Computed values

HSE06 gives NbOF3 in Aem2, No. 39 a calculated band gap energy Eg of the free-standing monolayer of 4.37 eV.

HSE06 predicts that Li2PoBr6 in P-31m, No. 162 has a calculated band gap energy Eg of the free-standing monolayer of 3.81 eV.

HSE06 gives Zn4(P2S6)3 in C2/m, No. 12 a calculated band gap energy Eg of the free-standing monolayer of 2.82 eV.